r2SCAN+rVV10 run on orthorhombic K2SbAs in Amm2 finished: hull distance = 51 meV/atom, cohesive energy = 2.45 eV per atom, N(EF) = 0.25 per eV per atom, γ_bare = 2.32 mJ/(mol K²), ρ = 3.37 g/cm3, formation energy E_f calculated with spin–orbit coupling (SOC) = -0.530 eV per atom
r2SCAN run on tetragonal Ti2Cu in I4/mmm finished: hull distance = 0.0 meV/atom, cohesive energy = 4.54 eV per atom, N(EF) = 0.45 per eV per atom, γ_bare = 3.15 mJ/(mol K²), ρ = 5.80 g/cm3
r2SCAN run on monoclinic Cu2Au3Zn2 in C2/m finished: hull distance = 58 meV/atom, cohesive energy = 3.10 eV per atom, N(EF) = 0.28 per eV per atom, γ_bare = 4.55 mJ/(mol K²), ρ = 13.12 g/cm3, formation energy E_f calculated with spin–orbit coupling (SOC) = -0.106 eV per atom
r2SCAN run on Ta4GeC2P in P-6m2 finished: hull distance = 14 meV/atom, cohesive energy = 7.48 eV per atom, N(EF) = 0.25 per eV per atom, γ_bare = 4.80 mJ/(mol K²), ρ = 12.8 g/cm3, formation energy E_f calculated with spin–orbit coupling (SOC) = -0.688 eV per atom
r2SCAN run on tetragonal Ta2WGa2 in P4/mbm finished: hull distance = 42 meV/atom, cohesive energy = 6.13 eV per atom, N(EF) = 0.27 per eV per atom, γ_bare = 3.20 mJ/(mol K²), ρ = 14.32 g/cm3, formation energy E_f calculated with spin–orbit coupling (SOC) = -0.226 eV per atom
r2SCAN run on orthorhombic La6Fe2Cu in Immm finished: hull distance = 122 meV/atom, cohesive energy = 4.01 eV per atom, N(EF) = 0.86 per eV per atom, γ_bare = 18.18 mJ/(mol K²), ρ = 6.50 g/cm3
r2SCAN run on tetragonal MgPd6Bi in P4/mmm finished: hull distance = 0.0 meV/atom, cohesive energy = 3.95 eV per atom, N(EF) = 0.52 per eV per atom, γ_bare = 9.84 mJ/(mol K²), ρ = 11.18 g/cm3, formation energy E_f calculated with spin–orbit coupling (SOC) = -0.341 eV per atom
r2SCAN run on Mg8PtCu2 in C2/m finished: hull distance = 60 meV/atom, cohesive energy = 2.69 eV per atom, N(EF) = 0.32 per eV per atom, γ_bare = 8.4 mJ/(mol K²), ρ = 4.23 g/cm3, formation energy E_f calculated with spin–orbit coupling (SOC) = -0.210 eV per atom
r2SCAN run on orthorhombic YMnSe3 in Pnma finished: hull distance = 91 meV/atom, cohesive energy = 4.39 eV per atom, N(EF) = 0.26 per eV per atom, γ_bare = 3.05 mJ/(mol K²), ρ = 5.88 g/cm3
r2SCAN+rVV10 run on CrGeTe6 in C2/m finished: hull distance = 128 meV/atom, cohesive energy = 2.91 eV per atom, N(EF) = 0.32 per eV per atom, γ_bare = 6.08 mJ/(mol K²), ρ = 6.23 g/cm3, formation energy E_f calculated with spin–orbit coupling (SOC) = -0.060 eV per atom
r2SCAN run on orthorhombic Zr2VRh5 in Pbam finished: hull distance = 0.0 meV/atom, cohesive energy = 6.15 eV per atom, N(EF) = 0.54 per eV per atom, γ_bare = 10.16 mJ/(mol K²), ρ = 10.06 g/cm3
r2SCAN+rVV10 run on rhombohedral Rb4Ce3CrS8 in R-3m finished: hull distance = 74 meV/atom, cohesive energy = 4.63 eV per atom, N(EF) = 0.53 per eV per atom, γ_bare = 20.0 mJ/(mol K²), ρ = 4.03 g/cm3
r2SCAN+rVV10 run on orthorhombic Sr3Pd4Bi4 in Immm finished: hull distance = 41 meV/atom, cohesive energy = 3.78 eV per atom, N(EF) = 0.47 per eV per atom, γ_bare = 12.1 mJ/(mol K²), ρ = 8.50 g/cm3, formation energy E_f calculated with spin–orbit coupling (SOC) = -0.674 eV per atom
r2SCAN run on trigonal EuMgZnN2 in P3m1 finished: hull distance = 75 meV/atom, cohesive energy = 3.71 eV per atom, N(EF) = 0.24 per eV per atom, γ_bare = 2.80 mJ/(mol K²), ρ = 6.67 g/cm3
r2SCAN run on rhombohedral Au2BiAs in R-3m finished: hull distance = 105 meV/atom, cohesive energy = 2.92 eV per atom, N(EF) = 0.41 per eV per atom, γ_bare = 3.88 mJ/(mol K²), ρ = 12.65 g/cm3, formation energy E_f calculated with spin–orbit coupling (SOC) = 0.098 eV per atom
r2SCAN run on orthorhombic Y3Sc2Rh3 in Cmcm finished: hull distance = 29 meV/atom, cohesive energy = 5.36 eV per atom, N(EF) = 0.65 per eV per atom, γ_bare = 12.32 mJ/(mol K²), ρ = 6.24 g/cm3
r2SCAN run on monoclinic Sr3Zn2Sn4 in C2/m finished: hull distance = 38 meV/atom, cohesive energy = 2.95 eV per atom, N(EF) = 0.20 per eV per atom, γ_bare = 4.23 mJ/(mol K²), ρ = 5.65 g/cm3, formation energy E_f calculated with spin–orbit coupling (SOC) = -0.577 eV per atom
r2SCAN run on tetragonal Ca2RhZn3Ge4 in P-4m2 finished: hull distance = 87 meV/atom, cohesive energy = 3.38 eV per atom, N(EF) = 0.36 per eV per atom, γ_bare = 8.5 mJ/(mol K²), ρ = 5.96 g/cm3
r2SCAN run on MnCo5Ga6 in Immm finished: hull distance = 42 meV/atom, cohesive energy = 3.83 eV per atom, N(EF) = 0.31 per eV per atom, γ_bare = 8.9 mJ/(mol K²), ρ = 8.82 g/cm3
r2SCAN run on ZrNi3 in R-3m finished: hull distance = 0.0 meV/atom, cohesive energy = 5.35 eV per atom, N(EF) = 0.29 per eV per atom, γ_bare = 2.76 mJ/(mol K²), ρ = 8.66 g/cm3; vs observed: ZrNi3 (P63/mmc): density = 8.3 g/cm³
r2SCAN run on orthorhombic SrAu3Ga5 in Cmcm finished: hull distance = 66 meV/atom, cohesive energy = 3.30 eV per atom, N(EF) = 0.26 per eV per atom, γ_bare = 5.58 mJ/(mol K²), ρ = 9.33 g/cm3, formation energy E_f calculated with spin–orbit coupling (SOC) = -0.397 eV per atom
r2SCAN run on orthorhombic LaRhN3 in Cmmm finished: hull distance = 51 meV/atom, cohesive energy = 5.36 eV per atom, N(EF) = 0.19 per eV per atom, γ_bare = 2.20 mJ/(mol K²), ρ = 6.72 g/cm3
r2SCAN run on orthorhombic NiScPa2S5 in Cmc21 finished: hull distance = 24 meV/atom, cohesive energy = 5.79 eV per atom, N(EF) = 0.48 per eV per atom, γ_bare = 10.08 mJ/(mol K²), ρ = 7.18 g/cm3, formation energy E_f calculated with spin–orbit coupling (SOC) = -1.774 eV per atom
r2SCAN run on monoclinic Cu2PdTe2Se in C2/m finished: hull distance = 83 meV/atom, cohesive energy = 3.32 eV per atom, N(EF) = 0.28 per eV per atom, γ_bare = 4.02 mJ/(mol K²), ρ = 6.82 g/cm3, formation energy E_f calculated with spin–orbit coupling (SOC) = -0.160 eV per atom
r2SCAN run on La2CuAgAs2O2 in P-4m2 finished: hull distance = 62 meV/atom, cohesive energy = 5.11 eV per atom, N(EF) = 0.49 per eV per atom, γ_bare = 9.20 mJ/(mol K²), ρ = 6.92 g/cm3
r2SCAN run on monoclinic Ce3Pr2NdN6 in C2/m finished: hull distance = 0.0 meV/atom, N(EF) = 0.52 per eV per atom, γ_bare = 14.8 mJ/(mol K²), ρ = 7.67 g/cm3, net moment μ_net not counting the 4f electrons of Pr and Nd = 0.00 μB per formula unit
r2SCAN run on orthorhombic Pd14PtIn in Amm2 finished: hull distance = 26 meV/atom, cohesive energy = 4.20 eV per atom, N(EF) = 1.28 per eV per atom, γ_bare = 48.2 mJ/(mol K²), ρ = 12.26 g/cm3, formation energy E_f calculated with spin–orbit coupling (SOC) = -0.111 eV per atom
r2SCAN+rVV10 run on tetragonal Cu2TaS4 in P-42m finished: hull distance = 108 meV/atom, cohesive energy = 4.76 eV per atom, N(EF) = 0.43 per eV per atom, γ_bare = 7.14 mJ/(mol K²), ρ = 4.86 g/cm3, formation energy E_f calculated with spin–orbit coupling (SOC) = -0.627 eV per atom
r2SCAN run on orthorhombic SnIrO4 in Cmmm finished: hull distance = 94 meV/atom, cohesive energy = 4.94 eV per atom, N(EF) = 0.14 per eV per atom, γ_bare = 1.98 mJ/(mol K²), ρ = 9.04 g/cm3, formation energy E_f calculated with spin–orbit coupling (SOC) = -1.330 eV per atom
r2SCAN run on rhombohedral LaCoNi2 in R3m finished: hull distance = 96 meV/atom, cohesive energy = 4.60 eV per atom, N(EF) = 0.55 per eV per atom, γ_bare = 5.16 mJ/(mol K²), ρ = 7.45 g/cm3
r2SCAN run on hexagonal Ca3AgIn3Sn2 in P-62m finished: hull distance = 2 meV/atom, cohesive energy = 3.11 eV per atom, N(EF) = 0.21 per eV per atom, γ_bare = 4.59 mJ/(mol K²), ρ = 5.70 g/cm3, formation energy E_f calculated with spin–orbit coupling (SOC) = -0.577 eV per atom
r2SCAN run on tetragonal La2Ni3P4 in P-4m2 finished: hull distance = 20 meV/atom, cohesive energy = 5.03 eV per atom, N(EF) = 0.39 per eV per atom, γ_bare = 8.28 mJ/(mol K²), ρ = 6.40 g/cm3